First-principles data

Co1 Cs2 F6 Li1 (space group P-3m1) | GGA-PBEsol (remark: without LO-TO splitting) | maximum zone-center phonon frequency (no LO-TO splitting): 552 cm⁻¹
Au2 Ca1 F8 (space group I422) | r²SCAN (remark: without LO-TO splitting) | maximum zone-center phonon frequency (no LO-TO splitting): 583 cm⁻¹
Br6 Mo1 Na2 (space group R-3) | r²SCAN+U+rVV10 (remark: without LO-TO splitting) | maximum zone-center phonon frequency (no LO-TO splitting): 231 cm⁻¹
Ag1 Cu1 Zn4 (space group P4/mmm) | HSE06 (remark: without LO-TO splitting) | maximum zone-center phonon frequency (no LO-TO splitting): 202 cm⁻¹
Ca1 S7 Y4 (space group Cm) | r²SCAN (remark: without LO-TO splitting) | maximum zone-center phonon frequency (no LO-TO splitting): 333 cm⁻¹
Ge2 Nb2 O7 (space group C2/m) | GGA-PBEsol (remark: without LO-TO splitting) | maximum zone-center phonon frequency (no LO-TO splitting): 780 cm⁻¹
B4 Fe1 O7 (space group P21/m) | r²SCAN+U (remark: without LO-TO splitting) | maximum zone-center phonon frequency (no LO-TO splitting): 1189 cm⁻¹
Ba1 Na1 O9 P3 (space group P212121) | r²SCAN (remark: without LO-TO splitting) | maximum zone-center phonon frequency (no LO-TO splitting): 1292 cm⁻¹